First-principles data

compound  space group  system  method  remark  result
triclinic Cr(SO₄)F  P1̄  at 300 K  r2SCAN+U  -  κ_lat 5.6 W/(m·K); isotopically pure κ_ph 5.6 W/(m·K); lattice thermal conductivity κ_L for 100 nm grains 4.3 W/(m·K); phononic thermal diffusivity 2.4 mm²/s; volumetric heat capacity at constant volume 2.30 MJ/(m³ K); C_v-weighted anharmonic phonon linewidth as % of frequency 1.8
tetragonal Ni₆AlGe  P4/mmm  -  r2SCAN with spin–orbit coupling  -  spin-only magnetisation 0.17 T
orthorhombic C₂H₆MnO₆S  Fddd  -  r2SCAN+U+rVV10  -  S-site V_zz -0.42 ×10²¹ V/m²; quadrupole asymmetry parameter for sulfur 0.33; magnitude of C_Q(S) 0.701 MHz; highest NQR transition frequency for S 0.357 MHz
orthorhombic CoIr  Pmmn  -  r2SCAN  -  shear modulus μ 133 GPa; Young's modulus 343 GPa; Poisson ratio 0.29; density 16.3 g/cm3; bulk modulus under hydrostatic loading 278 GPa; universal anisotropy 0.29
orthorhombic Ba₂Si₅N₈  Pmn2₁  nitrogen antisite on the silicon site (N_Si), site 2a at 0 0.95 0.69  r2SCAN with HSE06 band edges  further charges may be stable  E(+1/0) - E_VBM 1.05 eV; donor ionization energy (+1/0) 3.07 eV; acceptor ionization energy (0/-1) 3.11 eV; E_CBM - E(0/-1) 1.02 eV
Sr5Au5Zn2  C2/m  -  r2SCAN  -  optical absorption per unit volume of a small spherical particle in water between 400 and 700 nm 33 μm²/μm³; optical absorption per unit volume of a small spherical particle in water between 700 and 1350 nm 6.5 μm²/μm³
tetragonal BaScSn  P4/nmm  -  r2SCAN  -  average QTAIM atomic volume of Ba 33.6 Å^3; average QTAIM atomic volume of Sc 15.9 Å^3; average QTAIM atomic volume of Sn 54.0 Å^3
orthorhombic NaHCl₂  Pnnm  +4.5% uniaxial strain along [010]  r2SCAN  -  atomic volume 20.9 Å^3/atom
monoclinic BaZrZnAs₃  P2₁/m  -  r2SCAN+rVV10  -  magnitude of C_Q(Zr) 16.1 MHz; highest NQR transition frequency for Zr 4.66 MHz; Zn-site V_zz 1.96 ×10²¹ V/m²; quadrupole asymmetry parameter for zinc 0.50; magnitude of C_Q(Zn) 5.78 MHz; highest NQR transition frequency for Zn 1.66 MHz
rhombohedral Pb₄SnSTe₄  R3̄m  -  PBEsol  without LO-TO splitting  highest phonon wavenumber at q = 0 (without LO–TO splitting) 182 cm-1
orthorhombic La₅CoSb₂  Pbam  -  r2SCAN+rVV10  -  calculated bandgap energy 0.00 eV
rhombohedral CrSbSe₂  R3̄m  -  r2SCAN  -  Cr-site V_zz 1.12 ×10²¹ V/m²; quadrupole asymmetry parameter for chromium 0.00; magnitude of C_Q(Cr) 4.06 MHz; highest NQR transition frequency for Cr 2.03 MHz; Sb-site V_zz 23.0 ×10²¹ V/m²; quadrupole asymmetry parameter for antimony 0.00
Nb2O3  C2/c  at 300 K  r2SCAN  -  phonon frequency below which 50% of the heat is carried 95 cm-1; phonon frequency below which 90% of the heat is carried 201 cm-1
CoAuSe2  R-3m  holes  r2SCAN with spin–orbit coupling  The undoped crystal's own electrons and holes change the coefficient by 10 μV/K or more up to 10²⁰ per cm³ at 300 K, up to 10²⁰ at 600 K and up to 10²¹ at 900 K, and the second set's often at heavier doping and lower temperature too. Those values, of which some even have their sign reversed, hang on the overlap, and on giving electrons and holes the same relaxation time. r2SCAN can close a real gap. HSE06 gives these bands a gap of 0.36 eV  Seebeck coefficient at 300 K and a carrier concentration of 1e+18 cm⁻³ -67 μV/K; Seebeck coefficient at 300 K and a carrier concentration of 1e+19 cm⁻³ -65 μV/K; Seebeck coefficient at 300 K and a carrier concentration of 1e+20 cm⁻³ -37 μV/K; Seebeck coefficient at 300 K and a carrier concentration of 1e+21 cm⁻³ 33 μV/K
monoclinic Ba₂CuPO  P2₁/m  at 300 K  r2SCAN  -  single-grain lattice thermal conductivity κ_l (a axis, 100 nm grain) 1.2 W/(m·K); b-axis lattice thermal conductivity of a single 100 nm grain 2.3 W/(m·K); lattice thermal conductivity κ_L of an individual 100 nm crystallite along the c axis 1.5 W/(m·K)
orthorhombic SrMg₅Au₂  Immm  -  r2SCAN  -  d_NN(Mg–Au) 2.68 Å; d_NN(Sr–Au) 3.38 Å
Hf2Te3  P21/m  (010) surface, 9.7 Å film  PBEsol  -  workfunction 4.39 eV
orthorhombic BaSrAg₅Al₅  Amm2  -  r2SCAN  -  magnitude of C_Q(Sr) 26.5 MHz; highest NQR transition frequency for Sr 4.31 MHz
tetragonal Fe₅Rh₄Pd  P4/mmm  -  r2SCAN  -  density of states at the Fermi energy 0.90 per eV per atom
Hf2ZrTi3Nb3Ga3  Cmm2  -  r2SCAN  -  average nearest-neighbor distance around Zr (CN = 14) 3.091 Å
rhombohedral SrCr₃(BO₃)₄  R32  -  r2SCAN+U  metallic, and in good metals electrons carry most of the heat  ratio of bulk modulus to shear modulus 2.33; compressional wave velocity 8.29 km/s; v_t 4.33 km/s; average sound speed v_avg 4.85 km/s; characteristic Debye temperature Θ 673 K; minimal lattice thermal conductivity (k_min) 2.1 W/(m·K)
full-Heusler MnCo₂Si  -  substitutional indium on the cobalt site (In_Co), 25% In  PBEsol  -  N(E) within ~0.4 eV of E_F 0.761 states/eV per atom; spin polarisation near the Fermi level -1.51 %; total spin moment per cell 7.398 μB; largest single-site spin moment (m_max) 2.957 μB
tetragonal FrBa₂F₅  I4/mmm  -  r2SCAN  -  lowest ω_opt(Γ) (< 0 if imaginary) -61.62 cm-1; average electronic part of the relative permittivity 2.347; zero-frequency electronic refractive index (directional average) 1.532; n_e − n_o -0.020
tetragonal Mg₂AgInTe₄  I4̄2m  -  PET-MAD-S 1.6+D3(BJ) (machine-learned potential)  -  heat of formation -0.70 eV/atom